{"compound": "UFe2SiC", "space_group": "No. 63", "method": "PBE", "magnetic moment [μB per formula unit]": 0.00}
{"compound": "La3Zn3Ge2SbO14", "space_group": "No. 143", "method": "r2SCAN", "total magnetic moment [μB/formula unit]": 0.00}
{"compound": "Y3Pd(PO4)4", "space_group": "No. 1", "method": "r2SCAN", "remark": "the magnetic order is undecided", "total spin moment [μB/formula unit]": 1.00}
{"compound": "Cu2Hg3Ga2S2Cl6", "space_group": "No. 2", "method": "HSEsol", "net magnetic moment [μB per formula unit]": 0.00}
{"compound": "MnRh", "space_group": "Pm-3m", "method": "LDA", "remark": "not the ground state", "total magnetic moment per formula unit [μB]": 0.00}
{"compound": "BaSnV2O8", "space_group": "C2/m", "method": "r2SCAN", "total magnetic moment [μB per formula unit]": 0.00}
{"compound": "sodium bismuth disulfide (NaBiS2)", "space_group": "No. 92", "method": "r2SCAN+rVV10", "magnetic moment per formula unit [μB]": 0.00}
{"compound": "Rb3LaF6", "space_group": "No. 164", "method": "r2SCAN", "net moment m per formula unit [μB]": 0.00}
{"compound": "CsRbSn2Bi2", "space_group": "P-6m2", "method": "r2SCAN+rVV10", "total spin moment per formula unit [μB]": 0.00}
{"compound": "K4NbSe4F", "space_group": "P-43m", "method": "r2SCAN", "total magnetic moment [μB per formula unit]": 0.00}
{"compound": "MnFe2Al3", "space_group": "No. 123", "method": "HSE06", "total spin moment per formula unit [μB]": 2.89}
{"compound": "CsRbBa2F6", "space_group": "P21/m", "method": "r2SCAN", "net magnetic moment [μB per formula unit]": 0.00}
{"compound": "MgSiO2(OH)2", "space_group": "P21/c", "method": "r2SCAN+rVV10", "total magnetic moment per formula unit [μB]": 0.00}
{"compound": "Zr2Co", "space_group": "No. 139", "method": "LAK", "remark": "another spin order may be lower", "net moment per formula unit [μB]": 1.42}
{"compound": "La3PdPt2Sn3", "space_group": "No. 189", "method": "r2SCAN", "net moment per formula unit [μB]": 0.00}
{"compound": "RbGdW2O8", "space_group": "No. 15", "method": "PBE+U", "remark": "other calculations of this phase find no net moment", "magnetic moment [μB per formula unit]": 7.00}
{"compound": "Mg2CdSeS2", "space_group": "No. 36", "method": "r2SCAN+rVV10", "total magnetic moment per formula unit [μB]": 0.00}
{"compound": "MnCoPdNi5", "space_group": "No. 123", "method": "PBE", "remark": "another spin order may be lower", "magnetic moment [μB per formula unit]": 8.85}
{"compound": "GaAlN2", "space_group": "No. 156", "method": "B3LYP", "total spin moment per formula unit [μB]": 0.00}
{"compound": "BaGdFe4O7", "space_group": "I-4", "method": "r2SCAN", "remark": "another spin order may be lower", "net moment m per formula unit [μB]": 24.00}
{"compound": "Ba2Sn2Bi", "space_group": "No. 65", "method": "r2SCAN+rVV10", "total magnetic moment per formula unit [μB]": 0.00}
{"compound": "Mn16PdCr7O32", "space_group": "No. 1", "method": "HSE06", "remark": "the magnetic order is undecided", "net moment per formula unit [μB]": 22.00}
{"compound": "Zr3VFe8", "space_group": "No. 160", "method": "r2SCAN", "total magnetic moment [μB/formula unit]": 13.17}
{"compound": "Ca6CoPdTi2O12", "space_group": "R32", "method": "LDA", "remark": "doubtful: a missing or small moment may come from starting with too little spin, or none; another spin order may be lower", "total spin moment [μB per formula unit]": 3.39}
{"compound": "sodium cobalt oxide (NaCoO2)", "space_group": "No. 186", "method": "r2SCAN+U", "magnetic moment [μB per formula unit]": 0.00}
{"compound": "GaMoO3", "space_group": "R-3", "method": "r2SCAN", "total spin moment [μB per formula unit]": 0.00}
{"compound": "Ca2FeCoB2", "space_group": "No. 115", "method": "r2SCAN+rVV10", "total spin moment per formula unit [μB]": 0.00}
{"compound": "Sr3InCoO6", "space_group": "No. 167", "method": "PBE+U", "net moment per formula unit [μB]": 0.00}
{"compound": "CdCr2Se3S", "space_group": "No. 44", "method": "r2SCAN", "total spin moment [μB/formula unit]": 6.00}
{"compound": "Li4GaTiSi2O8(PO4)", "space_group": "No. 9", "method": "r2SCAN", "total spin moment [μB per formula unit]": 0.00}
{"compound": "europium diselenide (EuSe2)", "space_group": "No. 140", "method": "r2SCAN+rVV10", "remark": "the magnetic order is undecided", "magnetic moment per formula unit [μB]": 7.00}
{"compound": "Cr2SbTe6", "space_group": "No. 162", "method": "PBEsol+SOC", "remark": "other calculations of this phase find no net moment", "net moment per formula unit [μB]": 4.65}